formula & symmetry & theory & remark & result \\
\hline
monoclinic AuPdIn$_{2}$ & Pm & HSEsol & - & volume of the conventional unit cell (Z = 1) 74.99 Å³; volume per atom 18.75 Å³ \\
tetragonal NaMgAs & P4/nmm & PET-OMat-S (machine-learned potential) & - & unit-cell volume 140.5 Å³; number of formula units Z 2 \\
monoclinic Ti$_{2}$NbC$_{2}$ & C2/c & r²SCAN & - & unit-cell volume 250.8 Å³; number of atoms in the cell 20 \\
cubic NbAu$_{2}$Zn & Fm-3m & MACE-MPA-0 (machine-learned potential) & - & unit cell volume 277.6 Å³; number of formula units Z 4 \\
hexagonal AuCd & P6$_{3}$/mmc & PBE & - & unit-cell volume (4 atoms) 92.28 Å³ \\
rhombohedral Al$_{2}$NP & R3m & vdW-DF-C09 & - & unit cell volume (hexagonal axes, 12 atoms) 183.7 Å³ \\
NbRu & P4/mmm & MACE-MPA-0 (machine-learned potential) & - & unit cell volume 32.03 Å³; number of atoms in the cell 2 \\
monoclinic Li$_{2}$Ti$_{2}$VN$_{5}$ & C2 & r²SCAN & - & unit cell volume 185.0 Å³; number of atoms in the cell 20; volume per atom 9.250 Å³ \\
Zr2InN & P63/mmc & PBE & - & conventional cell volume (8 atoms) 141.0 Å³ \\
monoclinic ZrTi$_{3}$O$_{8}$ & Cm & MACE-MPA-0 (machine-learned potential) & - & cell volume 314.4 Å³; number of formula units Z 2; volume per atom 13.10 Å³ \\
Y7Cu16GaO32 & P2 & HSE06 & - & volume of the unit cell 598.1 Å³; number of formula units Z 1 \\
hexagonal dilithium sulfide (Li$_{2}$S) & P6$_{3}$/mmc & PBEsol+U & - & unit-cell volume 82.07 Å³; number of atoms in the cell 6 \\
La6MnZnN2 & I4/mmm & HSE06 & doubtful & unit-cell volume 511.1 Å³; number of formula units Z 2; volume per atom 25.56 Å³ \\
tetragonal CoBe$_{3}$ & I4/mmm & r²SCAN & - & volume of the conventional unit cell 66.56 Å³; number of formula units Z 2 \\
rhombohedral HgMgSeTe & R3m & MACE-MPA-0 (machine-learned potential) & - & unit cell volume (hexagonal axes) 387.6 Å³; number of atoms in the cell 12; volume per atom 32.30 Å³ \\
orthorhombic YMg$_{14}$Fe & Amm2 & r²SCAN & - & volume of the unit cell (32 atoms) 721.6 Å³ \\
CuV2S4 & I41/amd & r²SCAN & - & unit cell volume (Z = 4) 478.8 Å³; volume per atom 17.10 Å³ \\
TiNiSb & F-43m & PBEsol & - & unit-cell volume (12 atoms) 202.7 Å³ \\
TiMnCoGe & F-43m & HSE06 & - & volume of the unit cell (16 atoms) 189.9 Å³ \\
monoclinic Sr$_{2}$BiTaO$_{6}$ & P2$_{1}$/c & MACE-MPA-0 (machine-learned potential) & - & unit-cell volume (20 atoms) 305.0 Å³; volume per atom 15.25 Å³ \\
rhombohedral KFeO$_{3}$ & R-3 & MACE-MPA-0+D3(BJ) (machine-learned potential) & - & unit cell volume (hexagonal axes, Z = 6) 428.2 Å³ \\
hexagonal Sr$_{5}$V$_{3}$O$_{12}$I & P6$_{3}$/m & r²SCAN & - & unit cell volume 700.6 Å³; number of atoms in the cell 42 \\
orthorhombic BaAuGa$_{2}$Sn & Imm2 & r²SCAN & - & volume of the conventional unit cell 245.0 Å³; number of atoms in the cell 10 \\
cubic Y$_{4}$CoAl & F-43m & r²SCAN & - & cell volume (Z = 16) 2390 Å³; volume per atom 24.90 Å³ \\